HSE06 run on YPtGa4 (P2_1/m) finished: DOS within ~0.4 eV of EF = 0.217 states/eV per atom
HSE06 run on Ca2Pd3Sb (P6_3/mmc), substitutional In on the Sb site (In(Sb)), 1 in 6 finished: DOS within ~0.4 eV of EF = 0.385 states/eV per atom
PBEsol run on PtRhNiAl3 (P4mm) finished: DOS within ~0.4 eV of EF = 0.399 states/eV per atom, energy relative to the I4/mmm ordering = 7.136 meV per atom
r2SCAN+D3(BJ) run on ordered MoVS1.5Se2.5 (P3m1) finished: DOS within ~0.4 eV of EF = 0.204 states/eV per atom, spin polarisation in the vicinity of the Fermi level = -18.07 %, highest spin moment of any atom = 1.084 μB
HSE06 run on Hf3RhCu2Al3 (P31m), neutral Al-on-Cu antisite (Al(Cu)), 54-atom cell finished: DOS within ~0.4 eV of EF = 0.436 states/eV per atom
PBEsol run on CoMg2In2 (P4/mmm) finished: DOS within ~0.4 eV of EF = 0.491 states/eV per atom, largest normal-mode wavenumber at the simulation cell's Brillouin-zone center = 392.3 cm⁻¹
PBEsol run on Zr6FeCd5 (Immm) finished: DOS within ~0.4 eV of EF = 0.795 states/eV per atom
r2SCAN run on Ta8ZrNb (P-1) finished: DOS within ~0.4 eV of EF = 1.351 states/eV per atom, largest normal-mode wavenumber at the simulation cell's Brillouin-zone center = 172.8 cm⁻¹, mixing energy relative to Ta4Nb and Ta4Zr in the I4/m structure = 15.01 meV per atom
HSE06 run on alpha-NbPd3, substitutional Li on the Pd site (Li(Pd)) (site 1 of 2), 3.7% Li finished: DOS within ~0.4 eV of EF = 0.362 states/eV per atom
r2SCAN run on NbIr (Pmma), Fe substituting for Nb (site 2 of 2), 1 in 12 finished: DOS within ~0.4 eV of EF = 0.770 states/eV per atom, spin polarisation in the vicinity of the Fermi level = -3.19 %, highest spin moment of any atom = 2.836 μB
PBEsol run on NbTa5Mo6 (Immm), +5.4% shear strain between [001] and [010] finished: DOS within ~0.4 eV of EF = 0.701 states/eV per atom, E_strained − E_unstrained = 10.68 meV per atom, shear stress σs = 3.978 GPa
r2SCAN run on YNi2Al2 (I4/mmm), neutral Al self-interstitial (Al(i)), 30-atom cell finished: DOS within ~0.4 eV of EF = 0.618 states/eV per atom
HSE06 run on terbium dialuminide (TbAl2) (Fd-3m) finished: DOS within ~0.4 eV of EF = 1.193 states/eV per atom, spin polarisation in the vicinity of the Fermi level = -75.76 %, highest spin moment of any atom = 6.697 μB
HSE06 run on Ag7Al (P4/mmm), substitutional Ni on the Al site (Ni(Al)), 1 in 4 finished: DOS within ~0.4 eV of EF = 0.276 states/eV per atom
MS-B86bl run on Fe3CoPtNi7 (Pmm2) finished: DOS within ~0.4 eV of EF = 0.604 states/eV per atom, spin polarisation in the vicinity of the Fermi level = -46.93 %, highest spin moment of any atom = 3.111 μB
HSE06 run on YPd6Cu6 (C2/m) finished: DOS within ~0.4 eV of EF = 0.236 states/eV per atom